Compound  Space group  Functional  ρλ figure of merit along the worst transport axis [×10⁻¹⁶ Ω m²]
orthorhombic Al5 Au1 Ba1 Pt1  Imm2, #44  r2SCAN meta-GGA  23.1
monoclinic Au1 Sn1  P21/m, #11  r2SCAN meta-GGA  9.74
kotulskite (PdTe)  -  r2SCAN meta-GGA  14.6
monoclinic Bi2 K1 Pd2  C2/m, #12  r2SCAN+rVV10  28.1